Calculated properties

formula & space group & case & functional & remark & result \\
\hline
AsBi₃Te₆ & R3m & - & r2SCAN & - & calculated Kane energy of the transition across the least direct gap 0.33 eV \\
MgMoO₆Sr₂ & I4/m & Mn_Mg center & r2SCAN with HSE06 band edges & - & transition level above valence band (+5/+4) 0.48 eV; transition level below conduction band (+5/+4) 3.06 eV; transition level above valence band (+4/+3) 0.78 eV; transition level below conduction band (+4/+3) 2.77 eV; transition level above valence band (+3/+2) 0.88 eV; transition level below conduction band (+3/+2) 2.67 eV \\
S₃TiY & Pnma & - & HSE06 & - & calculated least direct gap 1.53 eV \\
CdCu₂SSe₃Si & Cm & holes & r2SCAN with spin–orbit coupling & The undoped crystal's own electrons and holes change the coefficient by 10 μV/K or more up to 10¹⁸ per cm³ at 900 K, and the second set's often at heavier doping and lower temperature too. Those values hang on the gap, and on giving electrons and holes the same relaxation time. r2SCAN usually makes a gap too narrow. HSE06 gives these bands a gap of 1.64 eV & Seebeck coefficient at 600 K (doping 1e+18 per cm³) 711 μV/K; Seebeck coefficient at 600 K (doping 1e+19 per cm³) 514 μV/K; Seebeck coefficient at 600 K (doping 1e+20 per cm³) 322 μV/K; Seebeck coefficient at 600 K (doping 1e+21 per cm³) 160 μV/K \\